Simulation summary

Ba6Mg20In3 (Imm2) was studied in DFT (r2SCAN), where its density ρ equals 3.21 g/cm3, its energy relative to the most stable decomposition products equals 7 meV per atom, its E_coh equals 2.03 eV atom⁻¹ and its D(EF) equals 0.41 per eV per atom. Within rVV10, NbN2F4 (P-1) is found to have a density ρ of 2.805 g/cm3, a mean nearest-neighbour (NN) spacing of 1.724 Å, a unit-cell edge length a of 3.457 Å, a lattice constant b of 4.542 Å, a c-axis lattice parameter of 7.439 Å and an average nearest-neighbor distance at the 6-coordinate Nb site of 2.026 Å. SnTeO4 (P21/c) was studied in r2SCAN+rVV10, where its density ρ equals 6.51 g/cm3, its energy relative to the most stable decomposition products equals 67 meV per atom and its E_coh equals 4.37 eV atom⁻¹. Within DFT (r2SCAN), ErMn3Fe3Sn6 (P6mm) is found to have a density ρ of 8.46 g/cm3, an energy relative to the most stable decomposition products of 37 meV per atom and a D(EF) of 0.52 per eV per atom. amorphous Ti38Zr30Nb19Si13 oxide was studied in r2SCAN+rVV10 (remark: a learned potential made the glass), where its density ρ equals 4.36 g/cm3. Ti2Nb2V3Zn5 (P-6m2) was studied in DFT (r2SCAN), where its density ρ equals 7.08 g/cm3, its energy relative to the most stable decomposition products equals 38 meV per atom, its E_coh equals 3.78 eV atom⁻¹ and its D(EF) equals 0.84 per eV per atom. Within r2SCAN+rVV10, amorphous Ti80Pb20 oxide (remark: a learned potential made the glass) is found to have a density ρ of 5.07 g/cm3. Within DFT (r2SCAN), Mg2NbN3 (Cmcm) (treated as non-magnetic) is found to have a density ρ of 4.15 g/cm3 and an E_coh of 5.26 eV atom⁻¹. Sr2RhBiN (P4/mmm) was studied in r2SCAN+rVV10, where its density ρ equals 6.86 g/cm3. amorphous Hf0.5Al0.28Si0.22O1.86 was studied in r2SCAN+rVV10 (remark: a learned potential made the glass), where its density ρ equals 6.32 g/cm3. Within DFT (r2SCAN), ordered Nb3Al0.5Ga0.5 (Pm-3) is found to have a density ρ of 7.856 g/cm3, a mean nearest-neighbour (NN) spacing of 2.637 Å, a unit-cell edge length a of 5.171 Å and an average nearest-neighbor distance at the 12-coordinate Al site of 2.883 Å. nickel(II) telluride (NiTe) (R-3m) was studied in r2SCAN+rVV10, where its density ρ equals 7.37 g/cm3, its E_coh equals 3.89 eV atom⁻¹ and its D(EF) equals 0.68 per eV per atom. In experiments on NiTe (NiAs type, P63/mmc), the density is 8.08 g/cm³ (powder, pycnometry). In experiments on NiTe (P63/mmc), the cohesive energy is 660 kJ/mol (heats of formation). Sc3BSe6 (P-6m2) was studied in r2SCAN+rVV10, where its density ρ equals 4.09 g/cm3, its energy relative to the most stable decomposition products equals 281 meV per atom and its E_coh equals 4.77 eV atom⁻¹. Ti4Mn4Al (R-3) was studied in DFT (r2SCAN), where its density ρ equals 5.50 g/cm3, its E_coh equals 4.10 eV atom⁻¹ and its D(EF) equals 0.87 per eV per atom. MnCuGa (Imma) was studied in DFT (r2SCAN), where its density ρ equals 7.53 g/cm3, its energy relative to the most stable decomposition products equals 28 meV per atom, its E_coh equals 3.48 eV atom⁻¹ and its D(EF) equals 0.28 per eV per atom. Within DFT (r2SCAN), MgSc5N6 (C2/m) is found to have a density ρ of 4.09 g/cm3, an energy relative to the most stable decomposition products of 83 meV per atom, an E_coh of 6.08 eV atom⁻¹ and a D(EF) of 0.26 per eV per atom. TlIn3P4 (I-42m) was studied in r2SCAN+rVV10, where its density ρ equals 5.39 g/cm3, its energy relative to the most stable decomposition products equals 54 meV per atom and its E_coh equals 3.28 eV atom⁻¹. Fe3Zn (Fm-3m) was studied in DFT (r2SCAN), where its density ρ equals 7.96 g/cm3, its energy relative to the most stable decomposition products equals 55 meV per atom, its E_coh equals 3.82 eV atom⁻¹ and its D(EF) equals 0.37 per eV per atom. Within r2SCAN+rVV10, amorphous Si0.4Hf0.34Al0.26O1.87 (remark: a learned potential made the glass) is found to have a density ρ of 4.807 g/cm3, a Young's modulus E of 93.223 GPa, a ⟨CN_cation⟩ of 4.781, a mean bond distance of 1.867 Å and a formation energy relative to the pure elements of -3.254 eV atom⁻¹. Within DFT (r2SCAN), KScO2 (R-3m) is found to have a density ρ of 3.54 g/cm3 and an E_coh of 5.66 eV atom⁻¹. Experimentally, it has a density of 3.46 g/cm³ (α-NaFeO2 type, powder). Within r2SCAN+rVV10, amorphous In18Sb6Se76 (remark: a learned potential made the glass) is found to have a density ρ of 5.01 g/cm3. Within r2SCAN+rVV10, amorphous In0.5Ga0.26Zn0.15Sn0.09O1.47 (remark: a learned potential made the glass) is found to have a density ρ of 6.370 g/cm3, a Young's modulus E of 111.214 GPa, a ⟨CN_cation⟩ of 5.231, a mean bond distance of 2.067 Å and a formation energy relative to the pure elements of -1.818 eV atom⁻¹. Within DFT (r2SCAN), CaPrSi3 (P21/m) is found to have a density ρ of 3.94 g/cm3, an energy relative to the most stable decomposition products of 67 meV per atom and a D(EF) of 0.36 per eV per atom. BaAg2Pd (Cmcm) was studied in DFT (r2SCAN), where its density ρ equals 7.651 g/cm3, its mean nearest-neighbour (NN) spacing equals 2.831 Å, its unit-cell edge length a equals 4.524 Å, its lattice constant b equals 11.04 Å, its c-axis lattice parameter equals 7.986 Å and its average nearest-neighbor distance at the 6-coordinate Ag site equals 2.881 Å.